NaCsSe (P2_13) by DFT (PBE) -> unit cell volume 472.9 Å³, number of formula units Z 4
In4PBi2Sb (P-4m2) by r2SCAN+D4 -> unit cell volume 270.5 Å³, number of formula units Z 1, volume per atom 33.81 Å³
CdTlKTe2 (C2/m) by r2SCAN+rVV10 -> unit cell volume 726.6 Å³, number of formula units Z 4
CoLa2N3 (Immm) by optB88-vdW -> unit cell volume 179.4 Å³, number of atoms in the cell 12
GaFeCo2 (Fm-3m) by DFT (r2SCAN) -> unit cell volume 182.4 Å³, number of formula units Z 4, volume per atom 11.40 Å³
SrPbHf2O6 (Pmm2) by LAK -> unit cell volume 143.0 Å³, number of atoms in the cell 10
Al2CdSiO6 (R3) by DFT (PBEsol) -> unit cell volume (hexagonal axes) 568.2 Å³, number of formula units Z 6
CoRuO2(BO3) (P21/c) by r2SCAN+U -> unit cell volume 605.4 Å³, number of atoms in the cell 64
Cu2SrSiS4 (I-42m) by PET-MAD-S 1.6 (machine-learned potential) -> unit cell volume (Z = 2) 313.9 Å³
IrLaSi3 (I4mm) by PET-OMat-S (machine-learned potential) -> unit cell volume 182.8 Å³, number of atoms in the cell 10
AlPt4CoRu2 (P4/mmm) by HISS (remark: not the ground state; doubtful) -> unit cell volume (Z = 1) 115.0 Å³
MgCdTi2O6 (R3) by DFT (r2SCAN) -> unit cell volume (hexagonal axes, 30 atoms) 329.1 Å³, volume per atom 10.97 Å³
ZnCN2 (I-42d) by hybrid DFT (HSE06) -> unit cell volume 431.5 Å³, number of formula units Z 8
In2AlGaSe6 (P1) by DFT (PBEsol) -> unit cell volume 264.8 Å³, number of formula units Z 1
tetragonal hafnium oxide by PET-OMAD-S (machine-learned potential) -> unit cell volume (Z = 2) 65.20 Å³, volume per atom 10.87 Å³
AgNi4La (F-43m) by DFT (PBEsol) -> unit cell volume 344.7 Å³, number of formula units Z 4
Zr10Sb6I (P-31m) by r2SCAN+rVV10 -> unit cell volume (Z = 1) 377.9 Å³, volume per atom 22.23 Å³
K2GeBr4 (I4/mmm) by DFT (PBEsol) -> unit cell volume 480.7 Å³, number of atoms in the cell 14
Li2VI3F (Immm) by PET-OMat-S (machine-learned potential) -> unit cell volume 385.1 Å³, number of formula units Z 2
Na2HgO2 (I4/mmm) by DFT (r2SCAN) -> unit cell volume 152.6 Å³, number of atoms in the cell 10
luzonite Ga3AlAs4 (P-43m) by DFT (PBEsol) -> unit cell volume 182.0 Å³, number of atoms in the cell 8
Ir2Co3Si5 (P4/mmm) by r2SCAN+rVV10 -> unit cell volume 115.0 Å³, number of formula units Z 1
Mo5Nb (C2/m) by DFT (PBEsol) -> unit cell volume 187.7 Å³, number of formula units Z 2, volume per atom 15.64 Å³
TlGa2AlAs4 (I-42m) by BEEF-vdW -> unit cell volume (16 atoms) 414.9 Å³